Compound & Space group & Method & Result \\
\hline
double perovskite Sr2GdSbO6 & - & r2SCAN & size of the spin moment per gadolinium atom with spin-orbit interaction included 6.80 μ_B \\
gadolinium tin oxide (Gd8Sn3O8) & C2/m & r2SCAN & size of the spin moment per gadolinium atom with spin-orbit interaction included 6.80 μ_B \\
barium copper mercury fluoride (BaCuHgF6) & C2 & r2SCAN+U & size of the spin moment per copper atom with spin-orbit interaction included 0.79 μ_B; net spin magnetisation including spin-orbit coupling 1.00 μB per formula unit \\
Ti-Ta compound TiTa8 & I4/mmm & r2SCAN & size of the spin moment per titanium atom with spin-orbit interaction included 0.55 μ_B \\
K4Ac3PaS8 & R-3m & r2SCAN+rVV10 & size of the spin moment per protactinium atom with spin-orbit interaction included 1.16 μ_B \\
neptunium silicide (NpSi) & Cmcm & r2SCAN & size of the spin moment per neptunium atom with spin-orbit interaction included 3.48 μ_B \\
manganese indium protactinium oxide (MnIn2PaO6) & R3 & r2SCAN+U & size of the spin moment per manganese atom with spin-orbit interaction included 4.27 μ_B; size of the spin moment per protactinium atom with spin-orbit interaction included 0.56 μ_B; net spin magnetisation including spin-orbit coupling 5.71 μB per formula unit \\
Mo-Ir-Al compound MoIr2Al8 & Immm & r2SCAN & size of the spin moment per molybdenum atom with spin-orbit interaction included 0.41 μ_B; net spin magnetisation including spin-orbit coupling 0.57 μB per formula unit \\